Calculated properties

| compound | symmetry | system | functional | remark | result |
|---|---|---|---|---|---|
| inverse perovskite Ca3SnO | - | - | DFT-PBEsol | - | minimum optical phonon frequency ω_min at the Γ point (imaginary modes negative) 115.2 cm^-1 |
| SnGe3S2Se2 | R3m, #160 | - | DFT (r2SCAN) | doubtful: it relaxed to a cell whose proportions differ from the given one's by over 8% | minimum optical phonon frequency ω_min at the Γ point (imaginary modes negative) 40.34 cm^-1 |
| MgYNO | Pmc2_1, #26 | - | BEEF-vdW | - | minimum optical phonon frequency ω_min at the Γ point (imaginary modes negative) 104.6 cm^-1 |
| In3Ga5P2As6 | R3m, #160 | strained +2.4% in shear between [1-100] and [0001] | DFT-PBEsol | - | minimum optical phonon frequency ω_min at the Γ point (imaginary modes negative) 25.27 cm^-1 |
| MgZn4S2Se3 | R3m, #160 | - | DFT (r2SCAN) | - | minimum optical phonon frequency ω_min at the Γ point (imaginary modes negative) 37.38 cm^-1; ⟨ε_∞⟩ 5.589; mean long-wavelength refractive index 2.364; signed birefringence (n_ε − n_ω) -0.049 |
| AgIrS2 | R-3m, #166 | - | MACE-MPA-0+D3(BJ) (machine-learned potential) | - | minimum optical phonon frequency ω_min at the Γ point (imaginary modes negative) 25.11 cm^-1 |
| Sc2HfCu | P4/mmm, #123 | +1% axial strain in the [001] direction | DFT-PBEsol | - | minimum optical phonon frequency ω_min at the Γ point (imaginary modes negative) 105.2 cm^-1 |
| MnOsAl | P4/nmm, #129 | -2% axial strain in the [100] direction | DFT-PBEsol | - | minimum optical phonon frequency ω_min at the Γ point (imaginary modes negative) 65.99 cm^-1 |
| WAl8 | I4/mmm | - | hybrid DFT (HSE06) | - | minimum optical phonon frequency ω_min at the Γ point (imaginary modes negative) 103.7 cm^-1 |
| Ta3As | Pm-3n, #223 | in the unit cell of V3As | hybrid DFT (HSE06) | - | minimum optical phonon frequency ω_min at the Γ point (imaginary modes negative) 161.5 cm^-1 |
| PtCu2Al | F-43m, #216 | - | PET-OMat-S (machine-learned potential) | - | minimum optical phonon frequency ω_min at the Γ point (imaginary modes negative) 125.0 cm^-1 |
| CS2 | P42/mnm | at 0.5 GPa | r2SCAN+D3(BJ) | - | minimum optical phonon frequency ω_min at the Γ point (imaginary modes negative) 63.46 cm^-1 |